First-principles data

crystal	space group	method	result
AgCd$_{2}$AlO$_{4}$	#121	r2SCAN	largest longitudinal component of the piezoelectric stress tensor in any direction 0.83 C/m²; maximum longitudinal piezoelectric strain coefficient 13.5 pC/N; largest shear piezoelectric strain coefficient 25.8 pC/N; magnitude of d$_{h}$ 0.0 pC/N; longitudinal g$_{max}$ 106 mV m/N; maximum piezoelectric coupling k² for the thickness mode 3.6 %
Rb$_{2}$TmYTe$_{4}$	#10	r2SCAN+rVV10	formation energy -1.64 eV per atom